| Crystal | Space group | System | Method | Remark | Result | measured |
|---|---|---|---|---|---|---|
| PdPt₃S₄ | #84 | - | r2SCAN | - | electron mass (in the ab plane) 0.57 m_e; electron mass (along c) 1.4 m_e | - |
| NiMn(OH)₂Cl₂ | #156 | - | r2SCAN+U+rVV10 | - | effective density of valence states at 300 K 4.7e+20 per cm³; distance to the next valence band of its spin 0.00 eV; distance to the valence top of the other spin 0.00 eV | - |
| KThF₅ | #15 | - | r2SCAN | - | hole mass (along c) 4.4 m_e; hole mass (along b) 8.3 m_e; hole mass (normal to the bc plane) 17 m_e | - |
| orthorhombic Ba₂In₂O₅ | - | Ba vacancy diffusion, ion charge: 2, path: the easiest | r2SCAN on a learned potential's paths | - | migration barrier 1.74 eV | - |
| BSi₂P | #122 | - | PBEsol+D3 | without LO-TO splitting | highest zone-center phonon frequency 779 cm⁻¹ | - |
| CaCoIn₄ | #51 | - | r2SCAN | - | states at the Fermi level 0.26 per eV per atom | - |
| Ga8NP7 | R3 | neutral P-on-Ga antisite (site 1 of 4), 32-atom cell, from the pure elements | PBEsol | - | formation energy 1.29 eV | - |
| MoSi2-type OsAl₂ | - | - | r2SCAN | - | highest polar longitudinal frequency 371 cm-1 | - |
| BaZnS₂ | #62 | - | HSE06 | - | calculated least direct gap 3.23 eV; calculated band gap with spin-orbit coupling 3.20 eV | - |
| Sr2Pd4AuAs3 | P-4m2 | - | r2SCAN | - | electrons per atom (filled shells, Pd 4d) 9.4; band centre from the Fermi level (filled shells, Pd 4d) -3.22 eV; electrons per atom (filled shells, Au 5d) 9.8; band centre from the Fermi level (filled shells, Au 5d) -4.37 eV; electrons per atom (filled shells, As 4s) 1.7; band centre from the Fermi level (filled shells, As 4s) -11.44 eV | - |
| Tl2NiMn2O6 | R-3 | - | HSE06 | - | sizes of the largest moments within atomic spheres (Mn) 2.69 μB; sizes of the largest moments within atomic spheres (Ni) 1.64 μB | - |
| HfNbPtS₆ | #156 | +1% uniaxial strain parallel to [112̄0] | PBEsol+DMFT | - | largest lasting moment of a d shell in the paramagnet 0.227 μB; largest instantaneous moment of a d shell 1.683 μB; mass enhancement of the quasiparticles 1.167 | - |
| Ag₂InGaS₄ | #82 | mobile electrons | HSE06 + SOC | - | highest power factor over relaxation time (300 K) 1.7 ×10¹⁰ W/(m K² s); highest power factor over relaxation time (600 K) 4.6 ×10¹⁰ W/(m K² s); highest power factor over relaxation time (900 K) 8.3 ×10¹⁰ W/(m K² s) | - |
| TiAl/3C-SiC(110) interface | - | - | r2SCAN with HSE06 band edges | this method failed its lab check | electron barrier 0.40 eV; hole barrier 1.82 eV | - |
| perovskite PrRuO₃ | - | - | r2SCAN | - | mean Bader basin volume (Pr) 15.9 Å³; mean Bader basin volume (Ru) 11.8 Å³; mean Bader basin volume (O) 11.4 Å³ | - |
| Al2SiTe | I-42d | - | r2SCAN+rVV10 | - | volume 26.2 Å³ per atom | - |
| PdPS | #60 | p-type carriers | r2SCAN + SOC | The undoped crystal's own electrons and holes change the coefficient by 10 μV/K or more up to 10¹⁹ per cm³ at 900 K, and the second set's often at heavier doping and lower temperature too. Those values, of which some even have their sign reversed, hang on the gap, and on giving electrons and holes the same relaxation time. r2SCAN usually makes a gap too narrow. HSE06 gives these bands a gap of 1.80 eV | highest power factor over relaxation time (300 K) 22 ×10¹⁰ W/(m K² s); highest power factor over relaxation time (600 K) 33 ×10¹⁰ W/(m K² s) | - |
| SrAgP₃O₉ | #2 | - | r2SCAN + SOC | - | r2SCAN gap with the coupling 3.62 eV | - |
| SrRuTaO₆ | #149 | - | r2SCAN | - | largest spin moment within a sphere 1.61 μB | - |
| Hf₂BN | #63 | - | the RPA on the bulk modulus (on r2SCAN's orbitals) | - | bulk modulus by the RPA 236 GPa | - |
| KCuO | #139 | - | r2SCAN | - | vibrational free energy (50 K) 44 meV/atom; vibrational free energy (100 K) 40 meV/atom; vibrational free energy (200 K) 23 meV/atom; vibrational free energy (298 K) -4 meV/atom; vibrational free energy (600 K) -126 meV/atom; vibrational free energy (1000 K) -346 meV/atom | - |
| GaCrS₃ | #159 | - | r2SCAN+rVV10 | - | volume 19.9 Å³ per atom | - |
| Ag₆CuF₈ | #12 | - | r2SCAN | - | electron density of states mass 0.35 m_e; effective density of conduction states at 300 K 5.1e+18 per cm³; distance to the next conduction band of its spin 0.78 eV; distance to the conduction bottom of the other spin 0.04 eV; hole mass 15 m_e; hole density of states mass 12 m_e | - |
| bixbyite In₂O₃ | - | defect pair of a Si substitutional on In and a Zn substitutional on In | PBE0 | - | transition level above valence band (+1/0) 1.33 eV | - |
| Sr₄Fe₃O₁₀ | #2 | - | r2SCAN+U | - | energy above hull 92 meV/atom; density 4.75 g/cm³ | - |
| clausthalite (PbSe) | - | - | HSE06 | - | calculated band gap 0.72 eV | band gap 0.26 eV (NaCl type, at L) |
| La₄Sc | #139 | - | r2SCAN | - | formation energy 0.02 eV per atom | - |
| VRe | #11 | under +1.5% shear between [010] and [100] | HSE06 | - | density of states within about 0.2 eV of the Fermi level 0.403 states/eV per atom; mean Fermi velocity 6.421 10⁵ m/s | - |
| Ca₃CoRhO₆ | #167 | - | r2SCAN | - | energy above hull 53 meV/atom; cohesive energy 5.31 eV/atom; density 4.85 g/cm³ | - |
| Ag₂GeTe₂S | #36 | F substitutional on Te | HSE06 | - | transition level above valence band (+1/-1) 0.41 eV; transition level below conduction band (+1/-1) 0.28 eV | - |
| YNiCuIn | #216 | - | r2SCAN | - | elastic constant (C11) 153 GPa; elastic constant (C12) 77.3 GPa; elastic constant (C44) 27.1 GPa | - |
| Zr₄Ni₂S | #12 | - | r2SCAN | - | field gradient Vzz (Ni) 6.64 ×10²¹ V/m²; field gradient's asymmetry (Ni) 0.80; quadrupole coupling size (Ni) 26.0 MHz; highest NQR line (Ni) 14.3 MHz; field gradient Vzz (S) -1.13 ×10²¹ V/m²; field gradient's asymmetry (S) 0.91 | - |